We ran r²SCAN on rhombohedral AmCm$_3$Zr$_4$O$_{14}$ (R$\bar{3}$m) and found that its calculated band gap with SOC is 0.76 eV.
We ran r²SCAN+rVV10 on CsSi3As3 (Pbam) and found that its formation enthalpy is -0.34 eV per atom.
When the (11$\bar{2}$0) surface plane of beta-Nb$_2$C (film thickness 10.8 Å) is calculated with HSE, the calculated bandgap is 0.00 eV. Experiment gives bulk NbC0.5 (alloy, orthorhombic) a band gap of 0 eV (a metal, no gap).
When CuSbS3 (P21/c) is calculated with r²SCAN+rVV10, the shear modulus of elasticity is 12 GPa and the Young modulus is 32 GPa.
When tetragonal ZnRhZrHf (P4mm) is calculated with r²SCAN, the position of the reflectivity dip is 390 nm and the reflectance at the local minimum of the reflection spectrum is 39 %.
When Ta2VPt3 (Pmma) is calculated with r²SCAN, the bulk modulus is 246 GPa.
When the neutral Se vacancy in orthorhombic Pb$_4$S$_3$Se (Cmmm) (simulation box of 32 atoms) is calculated with r²SCAN, the calculated ε(lowest unoccupied) − ε(highest occupied) is 0.000 eV.
We ran HSEsol on cubic GeTe (Fm-3m) and found that its calculated bandgap is 0.32 eV. When GeTe (R3m) is measured, the optical gap is 0.8 eV (crystalline, approximate absorption edge, probably Burstein-shifted above the true gap).
We ran HSE06 + spin-orbit coupling on electrons in BaSi2P2 (P42mc) and found that its Seebeck coefficient (1e+18 cm⁻³ doping, 300 K) is -554 μV/K, its Seebeck coefficient (1e+19 cm⁻³ doping, 300 K) is -358 μV/K, its Seebeck coefficient (1e+20 cm⁻³ doping, 300 K) is -180 μV/K and its Seebeck coefficient (1e+21 cm⁻³ doping, 300 K) is -45 μV/K.
When Ga3GePtRhSc3 (P-6) is calculated with r²SCAN, the nearest-neighbour bond length d(Rh–Ga) is 2.56 Å, the nearest-neighbour bond length d(Pt–Ga) is 2.58 Å, the nearest-neighbour bond length d(Ga–Ge) is 2.68 Å and the nearest-neighbour bond length d(Sc–Pt) is 2.80 Å.
We ran HSE on the (011) surface of SrCa3Sn2 (Pmc21) (ending in CaSn over Sr, from the bulk band edges) and found that its surface electron affinity (EA) is 2.66 eV.
We ran r²SCAN+rVV10 on Pb3GeSe4 (Pm-3m) and found that its formation enthalpy is -0.49 eV per atom.